DFT results

At the GGA-PBEsol level, Tl2Bi [P-3m1] shows a unit cell volume of 89.13 Å³, a number of atoms in the cell of 3 and a volume per atom of 29.71 Å³.
According to r²SCAN, Pt3Si [Cmcm] has a conventional cell volume of 246.7 Å³ and a number of atoms in the cell of 16.
According to PET-OMat-S (machine-learned potential), Mn3Ga [Fm-3m] (remark: not the ground state) has a unit cell volume (Z = 4) of 192.9 Å³.
At the rev-vdW-DF2 level, ScBi3Sb2Te9 [P3m1] shows a unit cell volume (Z = 1) of 499.2 Å³.
According to r2SCAN+rVV10, GaCrGeS5 [P1] has a unit cell volume of 997.9 Å³ and a number of atoms in the cell of 48.
According to r2SCAN-L, Fr3CsPt2H4 [Amm2] has a volume of the conventional unit cell of 547.1 Å³, a number of formula units Z of 2 and a volume per atom of 27.36 Å³.
According to PET-MAD-S 1.6 (machine-learned potential), delta-Pd2Al3 has a unit cell volume (5 atoms) of 79.60 Å³.
At the r²SCAN level, ZnHg3Te4 [R3m] shows a unit cell volume (hexagonal axes, 24 atoms) of 809.2 Å³.